Simulation summary

DFT (r2SCAN) run on ZrNiAs in P-6m2 finished: K0 = 162 GPa
DFT (PBEsol) run on ordered Sn2CTe0.5Se0.5 in P-6m2 finished: wavenumber of the lowest-lying optical phonon at the Brillouin zone centre (negative if imaginary) = 46.33 1/cm
hybrid DFT (HSE06) run on Hf2Ta3, (001) film, about 9 Å thick ({433} on the underlying cubic axes), with Sc for the outermost Hf finished: WF = 3.26 eV
DFT (r2SCAN) run on Nb15Ru in Pm-3m finished: number of electrons in occupied 4d states per Nb atom = 4.2, mean energy of the filled niobium 4d states measured from the Fermi level = -1.71 eV, number of electrons in occupied 4d states per Ru atom = 7.2, mean energy of the filled ruthenium 4d states measured from the Fermi level = -2.59 eV
hybrid DFT (HSE06) run on orthorhombic RuB2 finished: E_f = -0.39 eV per atom
B3LYP run on ZnTlAlSe3Te in P1, -1.5% biaxial strain parallel to (001), zero out-of-plane strain finished: calculated lowest direct bandgap = 1.567 eV, strain energy per atom = 3.176 meV atom⁻¹, average in-plane stress (tensile positive) = -1.184 GPa
PET-OMat-S (machine-learned potential) run on RhCuGa2 in I-4m2 finished: V/N = 14.0 Å³ per atom
DFT (r2SCAN) run on ZrNi15Zn4 in P4/mmm finished: D(EF) = 0.61 per eV per atom
PBEsol+D3(BJ) run on RbMg4P2As in P4/mmm, +1.2% axial strain in the [100] direction finished: calculated lowest direct bandgap = 1.290 eV
hybrid DFT (HSE06) run on Cs2MnH6 in P6_3mc finished: calculated smallest direct band-gap energy Eg,dir = 4.41 eV
the study of a defect (r2SCAN, against HSE06's band edges) run on Mg2GeO4 in Fd-3m, Au_{i} finished: energy of formation of the defect with the Fermi energy at the gap centre, in the growth limit that favours it = 7.58 eV, interstitial E_f at EF = Eg/2 (elemental chemical potential) = 7.58 eV
DFT (r2SCAN) run on double perovskite Ba2ScSbO6, temp. 300 K finished: median mean free path of heat carriers = 64 nm, median phonon group velocity (heat-carrying modes) = 3.3 km/s, τ_median of heat-conducting phonons = 15 ps
SevenNet-0 (machine-learned potential) run on Ca2ZnAsSb in Cmc2_1 finished: wavenumber of the lowest-lying optical phonon at the Brillouin zone centre (negative if imaginary) = 44.65 1/cm
DFT (LDA) run on Rb2SrPb2Se4 in C2/m (remark: doubtful: it includes the strain energy of another functional's geometry) finished: E_f = -1.03 eV per atom
DFT (r2SCAN) run on MgRuIn4 in I4/mcm finished: plasma frequency ωp = 3.78 eV, RMS Fermi velocity = 4.56 ×10⁵ m/s, ρλ = 16.8 ×10⁻¹⁶ Ω m², plasma frequency along the direction where it is lowest = 3.61 eV, Drude plasma energy (maximum over directions) = 4.11 eV, resistivity × MFP along the best axis = 15.1 ×10⁻¹⁶ Ω m²
r2SCAN + spin-orbit coupling run on ZnFeRhO4 in Imma finished: μ_orb of Rh (spins ∥ [014]) = 0.003 Bohr magnetons, local orbital moment on Rh for spin quantisation along the a axis = 0.001 Bohr magnetons
hybrid DFT (HSE06) run on Rb2PdI6 in Fm-3m finished: calculated E_gap = 0.38 eV
r2SCAN+rVV10 run on iron(110) bonded to tantalum hemicarbide (01−12) finished: interface separation energy = 3.25 J/m2, Wad (capped at 2γ_metal) = 3.25 J/m2, contact angle θ = 81.6 deg, interface distance d_int = 1.73 Å
PET-MAD-S 1.6 (machine-learned potential) run on RbMg4P2Bi in R-3m (remark: without LO-TO splitting) finished: highest phonon wavenumber at q = 0 (without LO–TO splitting) = 378 1/cm
a model fitted to full electron-phonon transport (PBEsol, on bands fitted to HSE06's, with spin-orbit coupling) run on WS2 in R3m finished: n-type PF_max (averaged over directions, model fitted to full electron-phonon matrix elements) = 130 μW/(cm K²)
r2SCAN+rVV10 run on Zr(HPO4)F2 in P2 finished: shear modulus μ = 27 GPa, elastic modulus (E) = 68 GPa
r2SCAN's bands fitted to HSE06's (with spin-orbit coupling) run on Ag2ZnSnTe4 in I-4, temperature: 600, bands: hse06, carriers: holes, doping: 19 finished: E_CBM − E_VBM of the bands used (HSE06+SOC) = 0.71 eV
r2SCAN+SOC run on A15 W finished: calculated E_gap = 0.00 eV; vs expt.: band gap 0 eV (β, a metal, no gap)
r2SCAN+U run on Ba2CaV2Si4O14 in P1 finished: E_f = -3.05 eV per atom